DFT results

crystal; symmetry; method; DOS(E_F) [per eV per atom]
Au4Cu15Pt; P4/mmm, No. 123; DFT (r2SCAN); 0.22
Zn9Ni3Sc; C2/m, No. 12; DFT (r2SCAN); 0.38
Pt3YSi; I4mm, No. 107; DFT (r2SCAN); 0.44
ZrLa6O12; R-3, No. 148; DFT (r2SCAN); 0.39
Ga4CuRh3Y2; P-4m2, No. 115; DFT (r2SCAN); 0.60
Fe3Ta4; P6/mmm, No. 191; DFT (r2SCAN); 0.72
pentanickel tetraphosphide; P63mc, No. 186; DFT (r2SCAN); 0.32
Cd2KFr3F9; P-3m1, No. 164; DFT (r2SCAN); 0.28
La3Pd2Pt2Ge4; Immm; DFT (r2SCAN); 0.61
Rh2YP2; P4/nmm, No. 129; DFT (r2SCAN); 0.43
Eu3Ge5; Cmcm, No. 63; DFT (r2SCAN); 0.53
Fe5CoGa2; Pbam; DFT (r2SCAN); 0.37
Ti3PtO; I4/mcm; DFT (r2SCAN); 0.71
MnTi2Hf; Immm, No. 71; DFT (r2SCAN); 0.61
Ir3Co5La16; Cm, No. 8; DFT (r2SCAN); 0.89
CaMnIrSi2; I-4m2; DFT (r2SCAN); 0.28
YRu3B2; P6/mmm; DFT (r2SCAN); 0.60
Zn2AuTi3; P4/mmm, No. 123; DFT (r2SCAN); 0.52
Ga2Pt8Ge; C2/m, No. 12; DFT (r2SCAN); 0.42
Cu9Ga2Al; P4/mmm; DFT (r2SCAN); 0.29
Pt2MoTa; P4/mmm, No. 123; DFT (r2SCAN); 0.88
IrNi2Ba2; R-3m, No. 166; r2SCAN+rVV10; 0.53
CuTeSe2; Cm, No. 8; r2SCAN+rVV10; 0.28
Ti3PtZn2; P4mm; DFT (r2SCAN); 0.54
Ga2Ru2La; I4/mmm, No. 139; DFT (r2SCAN); 0.68
Fe3Y; R-3m, No. 166; DFT (r2SCAN); 0.58
Au4Ag; C2/m, No. 12; DFT (r2SCAN); 0.25
Fe3Mn; I4/mmm, No. 139; DFT (r2SCAN); 0.63
CaTiPd2; P4/mmm; DFT (r2SCAN); 0.72
AlZn3Cu4Ca2; P-4m2, No. 115; DFT (r2SCAN); 0.50
GaNi4Y; P-6m2, No. 187; DFT (r2SCAN); 0.64
In5PdHf; P4/mmm, No. 123; DFT (r2SCAN); 0.35